DFT results

At the r²SCAN level, Ba2TiO4 (I4/mmm) shows a unit cell volume of 214.2 Å³, a number of atoms in the cell of 14 and a volume per atom of 15.30 Å³.

According to r²SCAN, Sr8Co3MnGa4As4O12 (P-42m) has a volume of the conventional unit cell of 486.7 Å³ and a number of atoms in the cell of 32.